Calculated properties

[DFT-r2SCAN] cubic TaNaF6 (Fm-3m, No. 225) (remark: without LO-TO splitting): ω_max(Γ) = 705 cm⁻¹
[DFT-HSE06] beta-MnS (F-43m): calculated minimum vertical gap between the valence and conduction bands = 3.34 eV
[VASP (PBEsol with hybrid band edges)] Se-doped CuI (10^17 cm⁻³) grown at 200 °C with an anion share of 0.77: log₁₀(p/cm⁻³) = 18.66, acceptor ionization energy EA = 0.375 eV, μ − μ_sat = 0.0748 eV
[the Hubbard-I limit (on PBEsol, with multiplets scaled as the lanthanides' are)] tetragonal USbS (I4/mmm, No. 139): f-ion valence in the Hubbard-I approximation = 3, Hubbard-I charge-transfer energy ΔCT (filled bands → f shell) = 4.7 eV
[r2SCAN+U] BaCo2F6 (Fm-3m): D_calc = 4.62 g/cm3, decomposition energy ΔEd (compound minus competing phases) = 37 meV/atom
[DFT-r2SCAN] tetragonal CoZrP2 (P4/nmm, No. 129): D_calc = 6.09 g/cm3, E_coh per atom = 5.27 eV atom⁻¹, density of states at the Fermi energy = 0.33 per eV per atom
[DFT-r2SCAN] orthorhombic Ti3LaBaRbO9 (Pmn2_1, No. 31): E_f = -3.32 eV atom⁻¹
[r2SCAN+D4] rhombohedral CdBiO3 (R3, No. 146), NM calculation: D_calc = 8.60 g/cm3
[r2SCAN+U] orthorhombic Fe4BaO7 (Pmmn, No. 59): total magnetic moment per atom = 0.00 μB per atom
[PET-OMat-S (machine-learned potential)] trigonal AuCuPd2 (P3m1, No. 156): lowest q = 0 optical phonon frequency ν_opt (minus sign if imaginary) = 52.17 cm⁻¹
[DFT-r2SCAN] orthorhombic CuPt (Pmmn, No. 59): mean atomic volume = 13.6 A^3/atom
[DFT-PBEsol] ringwoodite (Mg2SiO4), uniaxial strain ∥ [001]: +0.8%: D_calc = 3.533 g/cm3, mean distance to the closest neighbouring atom = 1.785 angstrom, minimum first-shell coordination distance d_min of Si = 1.674 angstrom, distance from silicon to the furthest atom in its first coordination sphere = 1.674 angstrom, average Poisson strain = -0.201 % [experimental value: unstrained Mg2SiO4 (ringwoodite, Fd-3m): density 3.56 g/cm³ (calculated (X-ray) density, Mg end-member)]
[MACE-MPA-0 (machine-learned potential)] trigonal Sn2CaGe2 (P-3m1, No. 164) (remark: without LO-TO splitting): ω_max(Γ) = 137 cm⁻¹
[DFT-r2SCAN] U2PS (R-3m): D_calc = 9.95 g/cm3, E_coh per atom = 5.89 eV atom⁻¹, density of states at the Fermi energy = 0.65 per eV per atom
[r2SCAN, averaged at 300 K] rhombohedral WMnN2 (R3m, No. 160): average hole effective mass = 0.95 mₑ
[DFT-r2SCAN] alpha-GeTe (R3m), -1.2% biaxial strain in the (0001) plane: calculated lowest direct band-gap energy E_dir = 0.864 eV
[PET-OMAD-S (machine-learned potential)] α-ThSi2-type LaSi2 (I4_1/amd, No. 141), using the SrSi2 cell parameters: lowest q = 0 optical phonon frequency ν_opt (minus sign if imaginary) = -147.3 cm⁻¹
[DFT-r2SCAN] Fe2NiGa (F-43m): bulk modulus B0 = 178 GPa
[DFT-PBEsol] SnHfS2Se2, point defect Sn_S^{0} in a sheet, pure-element reservoirs, 36-atom supercell: E_form = 1.10 eV
[DFT (LDA)] Na4MgTe2Br2 (I4/mmm) (remark: doubtful): mean electronic dielectric constant ε∞ = 5.022
[DFT-PBE] orthorhombic Zn2CdMgS3Te (Pmm2, No. 25), m/n superlattice, m = 1, n = 1: calculated energy gap = 0.63 eV
[DFT-r2SCAN] rhombohedral Mo3S3Br (R-3, No. 148): D_calc = 5.53 g/cm3, decomposition energy ΔEd (compound minus competing phases) = 11 meV/atom, E_coh per atom = 4.68 eV atom⁻¹, density of states at the Fermi energy = 0.63 per eV per atom
[DFT-r2SCAN] orthorhombic VNbB2 (Amm2, No. 38): mean atomic volume = 10.3 A^3/atom
[rev-vdW-DF2] trigonal Ca2Ba2LiN3 (P3m1, No. 156): E_f = -0.68 eV atom⁻¹
[PET-OMat-S (machine-learned potential)] tetragonal ZrO2, uniaxial strain ∥ [110]: +2%: strain energy per atom = 5.397 meV/atom, σ (uniaxial, tension positive) = 7.482 GPa
[r2SCAN+rVV10] vacancy-ordered double perovskite PdRb2I6: D_calc = 5.00 g/cm3, decomposition energy ΔEd (compound minus competing phases) = -10 meV/atom, E_coh per atom = 2.53 eV atom⁻¹
[DFT-PBE] cubic Zn4Se3O (P-43m, No. 215): calculated energy gap = 0.29 eV
[DFT-r2SCAN] orthorhombic NbLi3O4 (Fmm2, No. 42): D_calc = 4.10 g/cm3, E_coh per atom = 5.38 eV atom⁻¹
[HSE06 with charge correction, and PBE+U band edges corrected to HSE06] beryllium defect in Al26Ga10N36: Et − Ev = 0.9090 eV, luminescence energy E_lum = 2.84 eV
[DFT-r2SCAN] triclinic ordered In0.5Ga0.5Sb (P1, No. 1): lattice constant a = 6.330 angstrom, cell parameter along the b axis = 7.751 angstrom, c lattice constant = 8.990 angstrom
[DFT-PBEsol] InAl2As3 (I-4m2): lowest q = 0 optical phonon frequency ν_opt (minus sign if imaginary) = 60.53 cm⁻¹, lattice thermal conductivity (κxx + κyy + κzz)/3 at 300 K = 18.56 W/mK, lattice thermal conductivity perpendicular to the c axis at 300 K = 21.57 W/mK, Tr(κL)/3 at 300 K with zero isotopic mass variance = 18.59 W/mK
[DFT-r2SCAN] CuFe2O4 (Cm): net magnetization = 0.80 T, modulus of the electron spin polarization P(EF) = 95 %, energy advantage of parallel spin alignment over the best alternative arrangement = -150 meV per magnetic atom [experimental value: CuFe2O4 (tetragonal spinel, I41/amd): saturation magnetisation 0.17 T]